Q: What does SevenNet-l3i5 (machine-learned potential) give for RbAsCl4 in #5 (remark: doubtful: it relaxed to a cell whose proportions differ from the given one's by over 8%)?
A: The unit cell volume (12 atoms) is 420.0 Å³.

Task: estimate the r2SCAN+U result for CuTi2O2(PO4)2 in #14.
Answer: unit cell volume 352.8 Å³ and number of atoms in the cell 30

Task: estimate the PET-OMat-S (machine-learned potential) result for L12 NbIr3.
Answer: unit cell volume 60.65 Å³, number of atoms in the cell 4 and volume per atom 15.16 Å³

Q: What does r2SCAN+rVV10 give for BeSnBi2 in #156?
A: The unit cell volume is 913.6 Å³, the number of atoms in the cell is 32 and the volume per atom is 28.55 Å³.

Task: estimate the r2SCAN+rVV10 result for AuSb4P5 in #1.
Answer: unit cell volume (80 atoms) 1939 Å³

Task: estimate the MACE-MPA-0 (machine-learned potential) result for ScMnNiPt in #216.
Answer: unit cell volume 246.6 Å³ and number of atoms in the cell 16

Task: estimate the MACE-MPA-0 (machine-learned potential) result for EuOCl in #166.
Answer: unit cell volume (hexagonal axes) 391.2 Å³, number of atoms in the cell 18 and volume per atom 21.74 Å³

Q: What does r²SCAN give for Y2CuZn4Ga3 in P-4m2?
A: The unit cell volume is 175.6 Å³, the number of atoms in the cell is 10 and the volume per atom is 17.56 Å³.

Task: estimate the r2SCAN+rVV10 result for KLi2Ba3Ag2Po2Te6 in #35.
Answer: unit cell volume 1004 Å³ and number of formula units Z 2

Q: What does r2SCAN+rVV10 give for SrTh5Sb3 in #139?
A: The unit cell volume is 1122 Å³ and the number of formula units Z is 4.

Task: estimate the LDA result for SrCd3O4 in #221.
Answer: unit cell volume (8 atoms) 107.8 Å³

Q: What does PBEsol give for SbNO in #24?
A: The unit cell volume is 239.7 Å³, the number of formula units Z is 4 and the volume per atom is 19.98 Å³.